r2SCAN predicts that Ba2Pt3CuSn4 (space group P-4m2) has an absolute value of the nuclear quadrupole coupling constant of copper of 4.04 MHz and a highest nuclear quadrupole resonance frequency of copper of 2.02 MHz.

r2SCAN gives monoclinic Hf2Pd6Au (space group C2/m) an absolute value of the nuclear quadrupole coupling constant of hafnium of 333 MHz.

r2SCAN predicts that rhombohedral NaBS2 (space group R-3c) has an absolute value of the nuclear quadrupole coupling constant of boron of 2.33 MHz and a highest nuclear quadrupole resonance frequency of boron of 1.20 MHz.

r2SCAN predicts that tetragonal VRu2Rh (space group P4/mmm) has an absolute value of the nuclear quadrupole coupling constant of ruthenium of 12.0 MHz, a highest nuclear quadrupole resonance frequency of ruthenium of 3.30 MHz, a V_zz(Rh) of -2.64 ×10²¹ V/m² and a rhodium electric field gradient (EFG) asymmetry parameter of 0.00.

r²SCAN+U predicts that monoclinic MgCrP4O12 (space group C2/c) has an absolute value of the nuclear quadrupole coupling constant of chromium of 26.0 MHz and a highest nuclear quadrupole resonance frequency of chromium of 13.1 MHz.

r2SCAN predicts that BeGaAlSe4 (space group I-4) has an absolute value of the nuclear quadrupole coupling constant of gallium of 0.432 MHz, a highest nuclear quadrupole resonance frequency of gallium of 0.216 MHz, a V_zz(Al) of -0.053 ×10²¹ V/m², an aluminum electric field gradient (EFG) asymmetry parameter of 0.00, an absolute value of the nuclear quadrupole coupling constant of aluminum of 0.186 MHz and a highest nuclear quadrupole resonance frequency of aluminum of 0.056 MHz.

r2SCAN gives monoclinic LaCuAg (space group C2/m) an absolute value of the nuclear quadrupole coupling constant of copper of 31.8 MHz, a highest nuclear quadrupole resonance frequency of copper of 17.1 MHz, a V_zz(Ag) of -3.53 ×10²¹ V/m² and a silver electric field gradient (EFG) asymmetry parameter of 0.29.

r²SCAN+rVV10 gives orthorhombic Rb2Ag2ZrSe4 (space group C222) an absolute value of the nuclear quadrupole coupling constant of zirconium of 1.19 MHz, a highest nuclear quadrupole resonance frequency of zirconium of 0.342 MHz, a V_zz(Se) of 11.4 ×10²¹ V/m² and a selenium electric field gradient (EFG) asymmetry parameter of 0.70.

r²SCAN+rVV10 predicts that rhombohedral Na3La3PaS8 (space group R-3m) has an absolute value of the nuclear quadrupole coupling constant of lanthanum of 36.9 MHz and a highest nuclear quadrupole resonance frequency of lanthanum of 7.86 MHz.

r²SCAN+rVV10 predicts that monoclinic C14H10MnN6Ni (space group C2/m) has an absolute value of the nuclear quadrupole coupling constant of nickel of 14.6 MHz and a highest nuclear quadrupole resonance frequency of nickel of 7.29 MHz.

r2SCAN predicts that hexagonal MgNi2Sn (space group P6_3/mmc) has an absolute value of the nuclear quadrupole coupling constant of nickel of 3.45 MHz, a highest nuclear quadrupole resonance frequency of nickel of 1.72 MHz, a V_zz(Sn) of -12.6 ×10²¹ V/m² and a tin electric field gradient (EFG) asymmetry parameter of 0.00.

r²SCAN+rVV10 gives trigonal Cs2LuScS4 (space group P-3m1) an absolute value of the nuclear quadrupole coupling constant of lutetium of 271 MHz, a highest nuclear quadrupole resonance frequency of lutetium of 58.1 MHz, a V_zz(Sc) of 1.02 ×10²¹ V/m², a scandium electric field gradient (EFG) asymmetry parameter of 0.00, an absolute value of the nuclear quadrupole coupling constant of scandium of 5.44 MHz and a highest nuclear quadrupole resonance frequency of scandium of 1.17 MHz.

r2SCAN predicts that tetragonal Ag2MnGaS4 (space group I-4) has an absolute value of the nuclear quadrupole coupling constant of gallium of 1.60 MHz, a highest nuclear quadrupole resonance frequency of gallium of 0.798 MHz, a V_zz(S) of 5.52 ×10²¹ V/m², a sulfur electric field gradient (EFG) asymmetry parameter of 0.07, an absolute value of the nuclear quadrupole coupling constant of sulfur of 9.26 MHz and a highest nuclear quadrupole resonance frequency of sulfur of 4.63 MHz.

r2SCAN predicts that La2MgCSb (space group P4/mmm) has an absolute value of the nuclear quadrupole coupling constant of magnesium of 23.7 MHz, a highest nuclear quadrupole resonance frequency of magnesium of 7.10 MHz, a V_zz(C) of 2.27 ×10²¹ V/m², a carbon electric field gradient (EFG) asymmetry parameter of 0.00, a V_zz(Sb) of -12.7 ×10²¹ V/m² and an antimony electric field gradient (EFG) asymmetry parameter of 0.00.

r²SCAN+rVV10 predicts that rhombohedral La8Ge3AsTe4 (space group R-3m) has an absolute value of the nuclear quadrupole coupling constant of arsenic of 10.8 MHz and a highest nuclear quadrupole resonance frequency of arsenic of 5.40 MHz.

r2SCAN predicts that tetragonal CoNiSb (space group P4/nmm) has an absolute value of the nuclear quadrupole coupling constant of cobalt of 12.8 MHz, a highest nuclear quadrupole resonance frequency of cobalt of 2.74 MHz, a V_zz(Sb) of -7.97 ×10²¹ V/m², an antimony electric field gradient (EFG) asymmetry parameter of 0.42, an absolute value of the nuclear quadrupole coupling constant of antimony of 105 MHz and a highest nuclear quadrupole resonance frequency of antimony of 30.4 MHz.